- TaMoNiAl₉ in R3, rhombohedral, at 10 GPa: r²SCAN volume 14.1 A^3/atom
- TiVO₄ in Cmmm, orthorhombic: r²SCAN+U absolute value of the nuclear quadrupole coupling constant of vanadium 11.6 MHz, highest-frequency V NQR line 2.47 MHz
- SrAuIn4 in Cmcm: r²SCAN orbital-resolved DOS at E_F for Sr 4d (eV⁻¹ per Sr atom) 0.26, orbital-resolved DOS at E_F for Au 5d (eV⁻¹ per Au atom) 0.058, orbital-resolved DOS at E_F for In 5s (eV⁻¹ per In atom) 0.078, orbital-resolved DOS at E_F for In 5p (eV⁻¹ per In atom) 0.22
- sillimanite (Al₂SiO₅) in Pnma, orthorhombic: r²SCAN shear modulus of elasticity 94.3 GPa, Young's modulus (Y) 239 GPa, transverse contraction ratio 0.27, mass density 3.24 g/cm^3, B 169 GPa, universal anisotropic index 0.42; vs experimental value: shear modulus = 92.86 GPa (sillimanite, single crystal, isotropic average), Young's modulus = 236 GPa (sillimanite, single crystal, isotropic average), Poisson's ratio = 0.271 (sillimanite, single crystal, 298 K, Hill average from single-crystal elastic constants, Brillouin scattering), density = 3.2 g/cm³ (sillimanite, approximate), bulk modulus = 171 GPa (sillimanite, with K' = 4)
- Sr2Si3Al5 in P-4m2: r²SCAN (remark: doubtful) N(E) within ~0.2 eV of E_F 0.366 states/eV per atom
- AuRhCuZn in F4̄3m, cubic: r²SCAN volume 13.8 A^3/atom
- CoAl(110) deposited on Sb₂O₃(100) (valentinite structure): r²SCAN+rVV10 with HSE06 band edges n-type SBH 1.23 eV
- film of ZnAl₂S₄(110) [Fd3̄m] on GaAs(110) [F4̄3m]: r²SCAN+rVV10 work of separation (WoS) 0.560 J/m^2, shortest interatomic distance across the interface 2.40 Å, interface dipole -0.0512 eV
- Hf₃Si₂ in P4/mbm, tetragonal: r²SCAN mean Hf Bader volume 15.9 Å^3, mean Si Bader volume 20.9 Å^3
- MgHg3Se4 in P-43m: r²SCAN with spin-orbit coupling valley splitting at the valence band maximum (r2SCAN) 0.000 meV
- CaCoSn in P4/nmm: DFT-LDA (remark: doubtful: it includes the strain energy of another functional's geometry) enthalpy of formation -0.39 eV/atom
- Y₄Al₄O₁₁ in Pm, monoclinic, conduction electrons: r²SCAN + SOC absolute Seebeck coefficient S(T = 900 K) at doping level N = 1e+18 cm⁻³ -740 μV/K, absolute Seebeck coefficient S(T = 900 K) at doping level N = 1e+19 cm⁻³ -541 μV/K, absolute Seebeck coefficient S(T = 900 K) at doping level N = 1e+20 cm⁻³ -344 μV/K, absolute Seebeck coefficient S(T = 900 K) at doping level N = 1e+21 cm⁻³ -153 μV/K
- film of TiO₂(112) [I4₁/amd] on WO₃(001) [P4/nmm]: r²SCAN+rVV10 work of separation (WoS) 1.14 J/m^2, shortest interatomic distance across the interface 1.98 Å, interface dipole 0.428 eV
- Zn₂In₂S₅ in R3m, rhombohedral: r²SCAN+rVV10 energy above hull (E_hull) 86 meV per atom, cohesive energy (E_coh) 3.45 eV/atom, mass density 4.41 g/cm^3
- KTlHg2Cl6 in C2/c: r²SCAN+rVV10 Hg 5d-band center vs. VBM (occupied states) -5.57 eV, per-atom electron population of the occupied Cl(3p) states 5.6, Cl 3p-band center vs. VBM (occupied states) -1.76 eV
- 3R graphite (C), +2% uniaxial strain along [11-20]: GFN1-xTB (tight binding) softest optical mode frequency at q = 0 (negative if unstable) 771.5 cm^-1